Simulation summary

Ba4SbTe2I (I4/mmm) by PET-MAD-S 1.6+D3(BJ) (machine-learned potential) → min. optical phonon freq. at Γ (imag. as negative) 38.04 cm^-1
Cu(110) [Fm3̄m] on ZrSi₂(010) [Cmcm], fit 2 by r2SCAN+rVV10 → work of interfacial separation 3.83 J/m², closest atomic contact across the interface 2.38 Å, ΔΦ (Cu relative to ZrSi₂) 1.22 eV
ordered Sr₀.₂Ca₀.₈O (C2/m), electron carriers by HSE06+SOC → S at carrier concentration 1e+18 cm⁻³ and T = 600 K -614 μV/K, S at carrier concentration 1e+19 cm⁻³ and T = 600 K -416 μV/K, S at carrier concentration 1e+20 cm⁻³ and T = 600 K -225 μV/K, S at carrier concentration 1e+21 cm⁻³ and T = 600 K -76 μV/K
Sn₂Ni₂Y (I4/mmm) by r²SCAN → shortest Ni–Sn bond length 2.48 Å, shortest Y–Sn bond length 3.37 Å